Simulation summary

r2SCAN+rVV10 predicts that GeO (space group Pmn21, No. 31) has a Pugh's ductility index (B/G) of 1.37, a compressional wave velocity of 3.90 km/s, a transverse sound velocity of 2.38 km/s, an average acoustic velocity of 2.63 km/s, a θ_D of 315 K and a κ_min of 0.78 W/m·K.
DFT-r2SCAN gives LaMgInSn intermetallic (space group Pmmm, No. 47) (remark: metallic, and in good metals electrons carry most of the heat) a Pugh's ductility index (B/G) of 1.62, a compressional wave velocity of 3.95 km/s, a transverse sound velocity of 2.30 km/s, an average acoustic velocity of 2.55 km/s, a θ_D of 253 K and a κ_min of 0.53 W/m·K.
DFT-r2SCAN predicts that Rb3(B12H12)I (space group R-3m) has a Pugh's ductility index (B/G) of 1.60, a compressional wave velocity of 3.35 km/s, a transverse sound velocity of 1.96 km/s, an average acoustic velocity of 2.17 km/s, a θ_D of 276 K and a κ_min of 0.74 W/m·K.
r2SCAN+rVV10 predicts that the barium gallium antimonide BaGaSb (space group P3m1, No. 156) has a Pugh's ductility index (B/G) of 1.74, a compressional wave velocity of 3.50 km/s, a transverse sound velocity of 1.99 km/s, an average acoustic velocity of 2.22 km/s, a θ_D of 208 K and a κ_min of 0.41 W/m·K.
r2SCAN+rVV10 predicts that the bismuth gallium chloride Bi5Ga3Cl12 (space group R-3c, No. 167) has a Pugh's ductility index (B/G) of 3.61, a compressional wave velocity of 2.41 km/s, a transverse sound velocity of 1.09 km/s, an average acoustic velocity of 1.22 km/s, a θ_D of 118 K and a κ_min of 0.27 W/m·K.
DFT-r2SCAN gives the rubidium titanium fluoride Rb2TiF6 (space group P63mc, No. 186) a Pugh's ductility index (B/G) of 2.04, a compressional wave velocity of 3.32 km/s, a transverse sound velocity of 1.81 km/s, an average acoustic velocity of 2.02 km/s, a θ_D of 235 K and a κ_min of 0.59 W/m·K.
DFT-r2SCAN gives full-Heusler HfMnRh2 (remark: metallic, and in good metals electrons carry most of the heat) a Pugh's ductility index (B/G) of 2.50, a compressional wave velocity of 4.98 km/s, a transverse sound velocity of 2.54 km/s, an average acoustic velocity of 2.85 km/s, a θ_D of 339 K and a κ_min of 0.90 W/m·K.
DFT-r2SCAN gives the strontium lanthanum rhodium arsenide SrLaRh5As2 (space group P4/mmm, No. 123) (remark: metallic, and in good metals electrons carry most of the heat) a Pugh's ductility index (B/G) of 1.79, a compressional wave velocity of 4.34 km/s, a transverse sound velocity of 2.45 km/s, an average acoustic velocity of 2.73 km/s, a θ_D of 307 K and a κ_min of 0.74 W/m·K.
DFT-r2SCAN gives Nb4FeCo (space group I422) (remark: metallic, and in good metals electrons carry most of the heat) a Pugh's ductility index (B/G) of 3.41, a compressional wave velocity of 5.43 km/s, a transverse sound velocity of 2.49 km/s, an average acoustic velocity of 2.81 km/s, a θ_D of 334 K and a κ_min of 0.92 W/m·K.
r2SCAN+rVV10 gives Nd5Bi3 (space group P63/mcm) (remark: metallic, and in good metals electrons carry most of the heat) a Pugh's ductility index (B/G) of 1.88, a compressional wave velocity of 3.43 km/s, a transverse sound velocity of 1.92 km/s, an average acoustic velocity of 2.13 km/s, a θ_D of 201 K and a κ_min of 0.40 W/m·K.
r2SCAN+rVV10 predicts that C7H8Cl3N4ORe (space group P-1, No. 2) has a Pugh's ductility index (B/G) of 2.45, a compressional wave velocity of 2.90 km/s, a transverse sound velocity of 1.49 km/s, an average acoustic velocity of 1.67 km/s, a θ_D of 218 K and a κ_min of 0.63 W/m·K.
DFT-r2SCAN predicts that CaLaZn10 intermetallic (space group Pmmm, No. 47) (remark: metallic, and in good metals electrons carry most of the heat) has a Pugh's ductility index (B/G) of 1.67, a compressional wave velocity of 4.57 km/s, a transverse sound velocity of 2.64 km/s, an average acoustic velocity of 2.93 km/s, a θ_D of 336 K and a κ_min of 0.81 W/m·K.
DFT-r2SCAN predicts that Sc4Ru3Ge (space group R-3m) (remark: metallic, and in good metals electrons carry most of the heat) has a Pugh's ductility index (B/G) of 2.56, a compressional wave velocity of 5.54 km/s, a transverse sound velocity of 2.81 km/s, an average acoustic velocity of 3.15 km/s, a θ_D of 367 K and a κ_min of 0.95 W/m·K.
r2SCAN+rVV10 gives the zirconium titanium sulfide Zr3TiS8 (space group R-3m, No. 166) a Pugh's ductility index (B/G) of 1.90, a compressional wave velocity of 4.21 km/s, a transverse sound velocity of 2.34 km/s, an average acoustic velocity of 2.61 km/s, a θ_D of 275 K and a κ_min of 0.62 W/m·K.
DFT-r2SCAN predicts that the vanadium manganese ruthenium silicide VMnRu4Si2 (space group R-3m, No. 166) (remark: metallic, and in good metals electrons carry most of the heat) has a Pugh's ductility index (B/G) of 2.07, a compressional wave velocity of 6.86 km/s, a transverse sound velocity of 3.72 km/s, an average acoustic velocity of 4.15 km/s, a θ_D of 527 K and a κ_min of 1.5 W/m·K.
DFT-r2SCAN predicts that WFeIr2 (space group I4/mmm) (remark: metallic, and in good metals electrons carry most of the heat) has a Pugh's ductility index (B/G) of 1.97, a compressional wave velocity of 5.30 km/s, a transverse sound velocity of 2.92 km/s, an average acoustic velocity of 3.25 km/s, a θ_D of 401 K and a κ_min of 1.1 W/m·K.
r2SCAN+rVV10 gives C14H18Ag2I4N2 (space group P-1) a Pugh's ductility index (B/G) of 3.28, a compressional wave velocity of 2.52 km/s, a transverse sound velocity of 1.17 km/s, an average acoustic velocity of 1.32 km/s, a θ_D of 167 K and a κ_min of 0.49 W/m·K.
DFT-r2SCAN gives the rubidium mercury fluoride Rb2HgF4 (space group I4/mmm, No. 139) a Pugh's ductility index (B/G) of 3.23, a compressional wave velocity of 3.24 km/s, a transverse sound velocity of 1.51 km/s, an average acoustic velocity of 1.71 km/s, a θ_D of 185 K and a κ_min of 0.46 W/m·K.
DFT-r2SCAN predicts that the lanthanum ruthenium antimonide LaRu2Sb2 (space group P4/nmm, No. 129) (remark: metallic, and in good metals electrons carry most of the heat) has a Pugh's ductility index (B/G) of 2.98, a compressional wave velocity of 4.62 km/s, a transverse sound velocity of 2.23 km/s, an average acoustic velocity of 2.50 km/s, a θ_D of 267 K and a κ_min of 0.65 W/m·K.
r2SCAN+U predicts that the sodium manganese fluoride Na2MnF5 (space group P21/c, No. 14) has a Pugh's ductility index (B/G) of 2.55, a compressional wave velocity of 4.58 km/s, a transverse sound velocity of 2.32 km/s, an average acoustic velocity of 2.60 km/s, a θ_D of 331 K and a κ_min of 0.94 W/m·K.
DFT-r2SCAN gives Sr2Ag3Sn intermetallic (space group Cm, No. 8) (remark: metallic, and in good metals electrons carry most of the heat) a Pugh's ductility index (B/G) of 2.32, a compressional wave velocity of 3.32 km/s, a transverse sound velocity of 1.74 km/s, an average acoustic velocity of 1.94 km/s, a θ_D of 194 K and a κ_min of 0.42 W/m·K.
r2SCAN+U predicts that the potassium lithium uranium oxide KLi6UO6 (space group R-3m, No. 166) has a Pugh's ductility index (B/G) of 2.08, a compressional wave velocity of 5.76 km/s, a transverse sound velocity of 3.12 km/s, an average acoustic velocity of 3.48 km/s, a θ_D of 466 K and a κ_min of 1.4 W/m·K.
DFT-r2SCAN gives SrCu2GaSi (space group Imm2) (remark: metallic, and in good metals electrons carry most of the heat) a Pugh's ductility index (B/G) of 1.85, a compressional wave velocity of 4.86 km/s, a transverse sound velocity of 2.72 km/s, an average acoustic velocity of 3.03 km/s, a θ_D of 344 K and a κ_min of 0.83 W/m·K.
DFT-r2SCAN predicts that the cobalt nickel copper germanide CoNiCuGe2 (space group Pmma, No. 51) (remark: metallic, and in good metals electrons carry most of the heat) has a Pugh's ductility index (B/G) of 1.91, a compressional wave velocity of 5.57 km/s, a transverse sound velocity of 3.09 km/s, an average acoustic velocity of 3.44 km/s, a θ_D of 439 K and a κ_min of 1.2 W/m·K.
DFT-r2SCAN predicts that Mg2AgAl3 intermetallic (space group R-3m, No. 166) (remark: metallic, and in good metals electrons carry most of the heat) has a Pugh's ductility index (B/G) of 2.68, a compressional wave velocity of 5.53 km/s, a transverse sound velocity of 2.76 km/s, an average acoustic velocity of 3.10 km/s, a θ_D of 350 K and a κ_min of 0.89 W/m·K.
DFT-r2SCAN predicts that the silver zinc indium fluoride AgZnInF6 (space group P-31c, No. 163) has a Pugh's ductility index (B/G) of 3.48, a compressional wave velocity of 3.72 km/s, a transverse sound velocity of 1.70 km/s, an average acoustic velocity of 1.91 km/s, a θ_D of 233 K and a κ_min of 0.66 W/m·K.
DFT-r2SCAN gives Nb2VRh intermetallic (space group Ama2, No. 40) (remark: metallic, and in good metals electrons carry most of the heat) a Pugh's ductility index (B/G) of 2.26, a compressional wave velocity of 6.22 km/s, a transverse sound velocity of 3.28 km/s, an average acoustic velocity of 3.67 km/s, a θ_D of 434 K and a κ_min of 1.1 W/m·K.
r2SCAN+rVV10 predicts that KNaPt(CN)4·3H2O (space group Cc, No. 9) has a Pugh's ductility index (B/G) of 2.87, a compressional wave velocity of 3.76 km/s, a transverse sound velocity of 1.83 km/s, an average acoustic velocity of 2.06 km/s, a θ_D of 265 K and a κ_min of 0.77 W/m·K.
DFT-r2SCAN gives La2SiO4(CN2) (space group P-1, No. 2) a Pugh's ductility index (B/G) of 2.27, a compressional wave velocity of 5.52 km/s, a transverse sound velocity of 2.91 km/s, an average acoustic velocity of 3.25 km/s, a θ_D of 401 K and a κ_min of 1.1 W/m·K.
DFT-r2SCAN predicts that Ga8As7N (space group F-43m, No. 216) (remark: metallic, and in good metals electrons carry most of the heat) has a Pugh's ductility index (B/G) of 1.64, a compressional wave velocity of 5.10 km/s, a transverse sound velocity of 2.95 km/s, an average acoustic velocity of 3.28 km/s, a θ_D of 353 K and a κ_min of 0.80 W/m·K.
DFT-r2SCAN gives ZnSiTeO6 (space group P-31c, No. 163) a Pugh's ductility index (B/G) of 2.14, a compressional wave velocity of 6.84 km/s, a transverse sound velocity of 3.67 km/s, an average acoustic velocity of 4.10 km/s, a θ_D of 562 K and a κ_min of 1.7 W/m·K.
DFT-r2SCAN gives ThB4O8 (space group C2/c) a Pugh's ductility index (B/G) of 1.40, a compressional wave velocity of 7.44 km/s, a transverse sound velocity of 4.50 km/s, an average acoustic velocity of 4.97 km/s, a θ_D of 721 K and a κ_min of 2.2 W/m·K.